Simulation summary

With r²SCAN, we obtain for CsHg₄Sb₃ (P4/mmm) a unit cell volume of 249.3 Å³ and a number of formula units Z of 1.
Calculations on Mo2AuSe4 (Fd-3m) with r²SCAN (remark: not the ground state) yield a unit cell volume (Z = 8) of 1295 Å³ and a volume per atom of 23.13 Å³.
With rev-vdW-DF2, we obtain for AlGeTe₃ (P3̄1m) a cell volume of 299.4 Å³ and a number of atoms in the cell of 10.
Calculations on BaSrHf₂O₆ (Fm3̄m) with CHGNet 0.3.0 (machine-learned potential) yield a volume of the conventional unit cell of 581.9 Å³ and a number of formula units Z of 4.
Calculations on Sr2UCu2S5 (C2/m) with r²SCAN yield a conventional cell volume of 435.5 Å³, a number of atoms in the cell of 20 and a volume per atom of 21.77 Å³.
Calculations on LaRuIrGa₂ (I4̄m2) with PET-OMat-S (machine-learned potential) yield a unit-cell volume (Z = 2) of 192.2 Å³ and a volume per atom of 19.22 Å³.
Calculations on PdHf2Te2 (I4/mmm) with GGA-PBEsol yield a unit cell volume (10 atoms) of 215.7 Å³.
Calculations on Co4ZnIn3 (P4/mmm) with r²SCAN+rVV10 yield a cell volume (8 atoms) of 109.6 Å³.
Calculations on MnZnO₂ (P6̄m2) with GGA-PBEsol (remark: not the ground state) yield a cell volume V of 47.71 Å³ and a number of formula units Z of 1.
With GGA-PBE, we obtain for ScCu2InO4 (P-3m1) a unit cell volume (Z = 1) of 108.9 Å³.
With SOGGA, we obtain for InAl4AsSb4 (R3m) a cell volume (hexagonal axes, 30 atoms) of 862.2 Å³.
With rVV10, we obtain for N (P1̄) a cell volume of 76.82 Å³, a number of atoms in the cell of 4 and a volume per atom of 19.20 Å³.
With r²SCAN, we obtain for Ir8Pd3Hg4Ga3Al6 (Pmm2) a unit cell volume of 364.1 Å³, a number of atoms in the cell of 24 and a volume per atom of 15.17 Å³.
With r²SCAN+rVV10, we obtain for Cd2GeS4 (I-42m) a unit-cell volume (14 atoms) of 346.9 Å³ and a volume per atom of 24.78 Å³.
Calculations on Cs2HgI4 (P21/m) with r²SCAN+rVV10 yield a unit cell volume of 660.5 Å³ and a number of formula units Z of 2.
Calculations on SrN (C2/m) with HISS yield a volume of the conventional unit cell (Z = 8) of 344.2 Å³ and a volume per atom of 21.51 Å³.
Calculations on Hg₂SeTe (P2) with SevenNet-l3i5 (machine-learned potential) yield a volume of the unit cell of 379.2 Å³ and a number of atoms in the cell of 12.
Calculations on Mg₁₂In₆Ga (R3̄) with r²SCAN yield a cell volume (hexagonal axes) of 1307 Å³ and a number of atoms in the cell of 57.
With GGA-PBEsol, we obtain for In₃GaP₄ (P3m1) a conventional cell volume of 192.4 Å³ and a number of atoms in the cell of 8.
Calculations on YPd₂ (Fd3̄m) with r²SCAN yield a volume of the conventional unit cell (Z = 8) of 447.8 Å³.
Calculations on ZnFeGaSe4 (I-4) with r²SCAN yield a cell volume V (14 atoms) of 339.4 Å³.
With r²SCAN, we obtain for CaCu5-type LaNi₅ a unit cell volume of 83.94 Å³ and a number of formula units Z of 1.
With B3LYP, we obtain for ZrSnS₃ (Pnma) (remark: it relaxed far from the starting structure) a unit-cell volume (Z = 4) of 573.6 Å³ and a volume per atom of 28.68 Å³.
With SevenNet-0+D3(BJ) (machine-learned potential), we obtain for BaAs₂O₄ (R3̄m) a unit-cell volume (hexagonal axes) of 364.8 Å³ and a number of formula units Z of 3.